| formula | space group | functional | result |
|---|---|---|---|
| Ga$_{2}$MgCa | P4/mmm, no. 123 | r2SCAN | calcium electric field gradient (V$_{zz}$) -1.53 ×10²¹ V/m²; EFG asymmetry parameter η at the Ca site 0.00; magnitude of C$_{Q}$(Ca) 1.51 MHz; highest-frequency Ca NQR line 0.324 MHz; magnesium electric field gradient (V$_{zz}$) -0.06 ×10²¹ V/m²; EFG asymmetry parameter η at the Mg site 0.00 |
| Co$_{2}$BaCsBr$_{8}$ | P-1, no. 2 | r²SCAN+U+rVV10 | cesium electric field gradient (V$_{zz}$) -5.37 ×10²¹ V/m²; EFG asymmetry parameter η at the Cs site 0.63; magnitude of C$_{Q}$(Cs) 0.446 MHz; highest-frequency Cs NQR line 0.092 MHz; barium electric field gradient (V$_{zz}$) 3.75 ×10²¹ V/m²; EFG asymmetry parameter η at the Ba site 0.42 |
| RbTlSnTe₂ | #12 | r²SCAN+rVV10 | rubidium electric field gradient (V$_{zz}$) -3.15 ×10²¹ V/m²; EFG asymmetry parameter η at the Rb site 0.36; magnitude of C$_{Q}$(Rb) 10.2 MHz; highest-frequency Rb NQR line 5.19 MHz; thallium electric field gradient (V$_{zz}$) 7.59 ×10²¹ V/m²; EFG asymmetry parameter η at the Tl site 0.23 |
| copper selenate | C2/c, no. 15 | r²SCAN+U | copper electric field gradient (V$_{zz}$) -11.9 ×10²¹ V/m²; EFG asymmetry parameter η at the Cu site 0.07; magnitude of C$_{Q}$(Cu) 63.5 MHz; highest-frequency Cu NQR line 31.8 MHz; selenium electric field gradient (V$_{zz}$) 0.64 ×10²¹ V/m²; EFG asymmetry parameter η at the Se site 0.98 |
| C8H6O5Zn | Pca21 | r²SCAN+rVV10 | zinc electric field gradient (V$_{zz}$) -5.12 ×10²¹ V/m²; EFG asymmetry parameter η at the Zn site 0.48; magnitude of C$_{Q}$(Zn) 15.1 MHz; highest-frequency Zn NQR line 4.35 MHz |
| HfSe | I4$_{1}$md, no. 109 | r2SCAN | hafnium electric field gradient (V$_{zz}$) 6.01 ×10²¹ V/m²; EFG asymmetry parameter η at the Hf site 0.17; magnitude of C$_{Q}$(Hf) 489 MHz; highest-frequency Hf NQR line 105 MHz; selenium electric field gradient (V$_{zz}$) 3.80 ×10²¹ V/m²; EFG asymmetry parameter η at the Se site 0.51 |
| ordered Y$_{3}$GeTe$_{1.5}$S$_{0.5}$ | C2/m, no. 12 | r²SCAN+rVV10 | germanium electric field gradient (V$_{zz}$) -0.79 ×10²¹ V/m²; EFG asymmetry parameter η at the Ge site 0.44; magnitude of C$_{Q}$(Ge) 3.75 MHz; highest-frequency Ge NQR line 0.616 MHz; sulfur electric field gradient (V$_{zz}$) -0.85 ×10²¹ V/m²; EFG asymmetry parameter η at the S site 0.96 |
| Ga$_{2}$In$_{4}$La$_{3}$ | C2/m, no. 12 | r2SCAN | gallium electric field gradient (V$_{zz}$) 0.73 ×10²¹ V/m²; EFG asymmetry parameter η at the Ga site 0.61; magnitude of C$_{Q}$(Ga) 3.02 MHz; highest-frequency Ga NQR line 1.60 MHz |
| CrLuSr$_{2}$O$_{6}$ | C2/m, no. 12 | r²SCAN+U | strontium electric field gradient (V$_{zz}$) -1.96 ×10²¹ V/m²; EFG asymmetry parameter η at the Sr site 0.59; magnitude of C$_{Q}$(Sr) 14.4 MHz; highest-frequency Sr NQR line 2.33 MHz; lutetium electric field gradient (V$_{zz}$) 6.23 ×10²¹ V/m²; EFG asymmetry parameter η at the Lu site 0.81 |
| Ag$_{2}$Ti | P4/nmm, no. 129 | r2SCAN | titanium electric field gradient (V$_{zz}$) -0.32 ×10²¹ V/m²; EFG asymmetry parameter η at the Ti site 0.00; magnitude of C$_{Q}$(Ti) 1.90 MHz; highest-frequency Ti NQR line 0.407 MHz |
| UPaKO$_{6}$ | Imma, no. 74 | r2SCAN | uranium electric field gradient (V$_{zz}$) 7.36 ×10²¹ V/m²; EFG asymmetry parameter η at the U site 0.83 |
| AgLi$_{2}$GeF$_{8}$ | Cmmm, no. 65 | r2SCAN | germanium electric field gradient (V$_{zz}$) -3.66 ×10²¹ V/m²; EFG asymmetry parameter η at the Ge site 0.18; magnitude of C$_{Q}$(Ge) 17.3 MHz; highest-frequency Ge NQR line 2.88 MHz |
| Zn$_{3}$Ti | Pmmn, no. 59 | r2SCAN | titanium electric field gradient (V$_{zz}$) -1.59 ×10²¹ V/m²; EFG asymmetry parameter η at the Ti site 0.66; magnitude of C$_{Q}$(Ti) 9.49 MHz; highest-frequency Ti NQR line 1.94 MHz |
| V$_{2}$MnAg$_{2}$BaO$_{8}$ | P-3, no. 147 | r²SCAN+U | silver electric field gradient (V$_{zz}$) 6.20 ×10²¹ V/m²; EFG asymmetry parameter η at the Ag site 0.00; barium electric field gradient (V$_{zz}$) -12.8 ×10²¹ V/m²; EFG asymmetry parameter η at the Ba site 0.00; magnitude of C$_{Q}$(Ba) 73.2 MHz; highest-frequency Ba NQR line 36.6 MHz |
| RuCo$_{2}$ScB | P4/mmm, no. 123 | r2SCAN | boron electric field gradient (V$_{zz}$) -0.10 ×10²¹ V/m²; EFG asymmetry parameter η at the B site 0.00; magnitude of C$_{Q}$(B) 0.098 MHz; highest-frequency B NQR line 0.049 MHz |
| Ta$_{2}$TeSe$_{8}$ | I422, no. 97 | r²SCAN+rVV10 | tellurium electric field gradient (V$_{zz}$) 54.4 ×10²¹ V/m²; EFG asymmetry parameter η at the Te site 0.00 |
| Pd$_{10}$LaSr | Pmmm, no. 47 | r2SCAN | strontium electric field gradient (V$_{zz}$) 5.19 ×10²¹ V/m²; EFG asymmetry parameter η at the Sr site 0.07; magnitude of C$_{Q}$(Sr) 38.3 MHz; highest-frequency Sr NQR line 6.37 MHz; lanthanum electric field gradient (V$_{zz}$) 9.92 ×10²¹ V/m²; EFG asymmetry parameter η at the La site 0.03 |
| GaRhSr$_{4}$ | C2/c, no. 15 | r2SCAN | rhodium electric field gradient (V$_{zz}$) -8.39 ×10²¹ V/m²; gallium electric field gradient (V$_{zz}$) 6.60 ×10²¹ V/m²; EFG asymmetry parameter η at the Ga site 0.68; magnitude of C$_{Q}$(Ga) 27.3 MHz; highest-frequency Ga NQR line 14.7 MHz |
| Ga$_{2}$Mg$_{2}$SeS$_{4}$ | P-3m1, no. 164 | r²SCAN+rVV10 | magnesium electric field gradient (V$_{zz}$) -0.065 ×10²¹ V/m²; EFG asymmetry parameter η at the Mg site 0.00; magnitude of C$_{Q}$(Mg) 0.312 MHz; highest-frequency Mg NQR line 0.094 MHz; gallium electric field gradient (V$_{zz}$) -6.97 ×10²¹ V/m²; EFG asymmetry parameter η at the Ga site 0.00 |
| CdCl$_{2}$·2H$_{2}$O | C2/m, no. 12 | r²SCAN+rVV10 | hydrogen electric field gradient (V$_{zz}$) 3.88 ×10²¹ V/m²; EFG asymmetry parameter η at the H site 0.14; magnitude of C$_{Q}$(H) 0.268 MHz; highest-frequency H NQR line 0.210 MHz; chlorine electric field gradient (V$_{zz}$) -5.25 ×10²¹ V/m²; EFG asymmetry parameter η at the Cl site 0.60 |
| AgCu2F8 | I222 | r2SCAN | silver electric field gradient (V$_{zz}$) -21.1 ×10²¹ V/m²; EFG asymmetry parameter η at the Ag site 0.25; copper electric field gradient (V$_{zz}$) -23.2 ×10²¹ V/m²; EFG asymmetry parameter η at the Cu site 0.02; magnitude of C$_{Q}$(Cu) 124 MHz; highest-frequency Cu NQR line 61.8 MHz |
| C$_{13}$H$_{12}$Br$_{2}$N$_{4}$OZn | P-1, no. 2 | r²SCAN+rVV10 | zinc electric field gradient (V$_{zz}$) -4.08 ×10²¹ V/m²; EFG asymmetry parameter η at the Zn site 0.53; magnitude of C$_{Q}$(Zn) 12.0 MHz; highest-frequency Zn NQR line 3.44 MHz; oxygen electric field gradient (V$_{zz}$) -11.2 ×10²¹ V/m²; EFG asymmetry parameter η at the O site 0.78 |
| Pd$_{4}$LaP$_{2}$ | P4$_{2}$/mnm, no. 136 | r2SCAN | lanthanum electric field gradient (V$_{zz}$) -5.49 ×10²¹ V/m²; EFG asymmetry parameter η at the La site 0.87; magnitude of C$_{Q}$(La) 27.3 MHz; highest-frequency La NQR line 5.39 MHz; phosphorus electric field gradient (V$_{zz}$) -5.29 ×10²¹ V/m²; EFG asymmetry parameter η at the P site 0.54 |
| ZnAu$_{8}$ | I4/mmm, no. 139 | r2SCAN | zinc electric field gradient (V$_{zz}$) -0.55 ×10²¹ V/m²; EFG asymmetry parameter η at the Zn site 0.00; magnitude of C$_{Q}$(Zn) 1.61 MHz; highest-frequency Zn NQR line 0.482 MHz |
| NpPb$_{2}$NaO$_{6}$ | P2$_{1}$/c, no. 14 | r2SCAN | sodium electric field gradient (V$_{zz}$) 0.81 ×10²¹ V/m²; EFG asymmetry parameter η at the Na site 0.87; magnitude of C$_{Q}$(Na) 2.04 MHz; highest-frequency Na NQR line 1.14 MHz; lead electric field gradient (V$_{zz}$) -16.5 ×10²¹ V/m²; EFG asymmetry parameter η at the Pb site 0.91 |
| C$_{12}$H$_{16}$Cl$_{4}$N$_{2}$O$_{6}$Pt | P-1, no. 2 | r²SCAN+rVV10 | nitrogen electric field gradient (V$_{zz}$) 1.68 ×10²¹ V/m²; EFG asymmetry parameter η at the N site 0.09; magnitude of C$_{Q}$(N) 0.831 MHz; highest-frequency N NQR line 0.641 MHz |
| tungsten phosphide | P-6m2, no. 187 | r2SCAN | tungsten electric field gradient (V$_{zz}$) -2.12 ×10²¹ V/m²; EFG asymmetry parameter η at the W site 0.00; phosphorus electric field gradient (V$_{zz}$) -0.22 ×10²¹ V/m²; EFG asymmetry parameter η at the P site 0.00 |
| Ba$_{5}$Sb$_{3}$F | I4/mcm, no. 140 | r²SCAN+rVV10 | fluorine electric field gradient (V$_{zz}$) 0.049 ×10²¹ V/m²; EFG asymmetry parameter η at the F site 0.00 |
| ZnIr$_{2}$Sc$_{3}$ | Cmmm, no. 65 | r2SCAN | zinc electric field gradient (V$_{zz}$) -2.61 ×10²¹ V/m²; EFG asymmetry parameter η at the Zn site 0.03; magnitude of C$_{Q}$(Zn) 7.69 MHz; highest-frequency Zn NQR line 2.31 MHz |
| Ca4MgPt | F-43m | r2SCAN | magnesium electric field gradient (V$_{zz}$) -0.67 ×10²¹ V/m²; EFG asymmetry parameter η at the Mg site 0.00; magnitude of C$_{Q}$(Mg) 3.24 MHz; highest-frequency Mg NQR line 0.972 MHz |
| C26H18Cl2N2Pd | P-1 | r²SCAN+rVV10 | nitrogen electric field gradient (V$_{zz}$) 2.96 ×10²¹ V/m²; EFG asymmetry parameter η at the N site 0.99; magnitude of C$_{Q}$(N) 1.46 MHz; highest-frequency N NQR line 1.46 MHz; chlorine electric field gradient (V$_{zz}$) 19.2 ×10²¹ V/m²; EFG asymmetry parameter η at the Cl site 0.15 |
| UCa$_{3}$N$_{4}$ | P2/c, no. 13 | r2SCAN | uranium electric field gradient (V$_{zz}$) -22.3 ×10²¹ V/m²; EFG asymmetry parameter η at the U site 0.84 |